monoclinic AlPd2NaO6 (C2/m) by r2SCAN+rVV10 -> volume of the conventional unit cell (20 atoms) 248.0 Å³
WTi2C3 (Cm) by DFT-r2SCAN -> volume of the conventional unit cell (12 atoms) 127.9 Å³
cubic pyrochlore AgSbO3 by DFT-r2SCAN -> volume of the conventional unit cell 1088 Å³, number of atoms in the cell 80, volume per atom 13.60 Å³
trigonal AlFeNAs (P3m1) by SCAN (remark: not the ground state) -> volume of the conventional unit cell 64.20 Å³, number of formula units Z 1
orthorhombic LaBC3 (Pbam) by DFT-PBE -> volume of the conventional unit cell (20 atoms) 226.8 Å³
rhombohedral Bi3Se4 (R-3m) by PBE+D3 -> volume of the conventional unit cell (hexagonal axes, Z = 3) 614.3 Å³
trigonal ZrHfS4 (P-3m1) by DFT (LDA) -> volume of the conventional unit cell 247.6 Å³, number of formula units Z 2, volume per atom 20.64 Å³
rhombohedral YKTe2 (R-3m) by DFT (LDA) -> volume of the conventional unit cell (hexagonal axes) 391.0 Å³, number of atoms in the cell 12
SiO2 (P21/c) by DFT-r2SCAN -> volume of the conventional unit cell (Z = 8) 341.7 Å³
rhombohedral NbTaLiKSe6 (R3) by DFT-PBEsol -> volume of the conventional unit cell (hexagonal axes) 712.4 Å³, number of formula units Z 3, volume per atom 23.75 Å³
tetragonal PtFeB2 (I-4m2) by DFT-PBEsol -> volume of the conventional unit cell (Z = 4) 146.8 Å³
tetragonal CuCoFe2 (I4/mmm) by PET-OMat-S (machine-learned potential) -> volume of the conventional unit cell 368.4 Å³, number of atoms in the cell 32
tetragonal Zn4PbSe5 (I-4m2) by MS0 -> volume of the conventional unit cell 510.0 Å³, number of formula units Z 2
monoclinic NbInP2Cl2 (P2/m) by PBE+D3(BJ) -> volume of the conventional unit cell (6 atoms) 132.1 Å³
trigonal Al6P2As3Sb (P3m1) by PET-OMat-S (machine-learned potential) -> volume of the conventional unit cell (12 atoms) 224.6 Å³
tetragonal CuAl (P4/mmm) by EAM (force field) -> volume of the conventional unit cell 25.24 Å³, number of formula units Z 1, volume per atom 12.62 Å³
rhombohedral Ni3CuRhTa (R3m) by DFT-PBEsol -> volume of the conventional unit cell (hexagonal axes) 215.2 Å³, number of formula units Z 3, volume per atom 11.96 Å³
rhombohedral AlGaBeO4 (R-3) by DFT-r2SCAN -> volume of the conventional unit cell (hexagonal axes, 126 atoms) 1347 Å³
tetragonal In2Cu2La (P4/nmm) by r2SCAN+rVV10 -> volume of the conventional unit cell 212.4 Å³, number of formula units Z 2
orthorhombic Co2VTi (Pmm2) by DFT-PBE -> volume of the conventional unit cell 49.76 Å³, number of atoms in the cell 4
orthorhombic Cr2MoSi6 (C222) by PET-OMAD-S+D3(BJ) (machine-learned potential) -> volume of the conventional unit cell 212.5 Å³, number of atoms in the cell 18, volume per atom 11.81 Å³
orthorhombic perovskite MgTiO3 (Pnma) by DFT-r2SCAN -> volume of the conventional unit cell 196.6 Å³, number of atoms in the cell 20
Pt2PdFe3 (P3m1) by DFT-PBEsol -> volume of the conventional unit cell (6 atoms) 80.91 Å³
trigonal MnCaF6 (P312) by DFT-PBEsol -> volume of the conventional unit cell (8 atoms) 108.7 Å³, volume per atom 13.59 Å³
orthorhombic W2Pt2TiHf (Imm2) by HSE03 -> volume of the conventional unit cell 205.5 Å³, number of formula units Z 2
orthorhombic AlGaInSb3 (Imm2) by DFT-PBEsol -> volume of the conventional unit cell 369.2 Å³, number of formula units Z 2
BiInO3 (R-3) by r2SCAN+rVV10 -> volume of the conventional unit cell (hexagonal axes) 467.1 Å³, number of atoms in the cell 30, volume per atom 15.57 Å³
HfTiZrNbO8 (P2) by DFT-PBE -> volume of the conventional unit cell (12 atoms) 162.0 Å³
Sr2PdZn (R3m) by DFT-r2SCAN -> volume of the conventional unit cell (hexagonal axes, 12 atoms) 401.4 Å³
orthorhombic CdAg2GeSe2Te2 (Fmm2) by SevenNet-0 (machine-learned potential) -> volume of the conventional unit cell 967.6 Å³, number of atoms in the cell 32
hexagonal Lu4AsPSe3 (P-6m2) by DFT-r2SCAN -> volume of the conventional unit cell 233.0 Å³, number of atoms in the cell 9, volume per atom 25.89 Å³
tetragonal Sn2NbTiAs2 (P4mm) by BEEF-vdW -> volume of the conventional unit cell (Z = 1) 122.4 Å³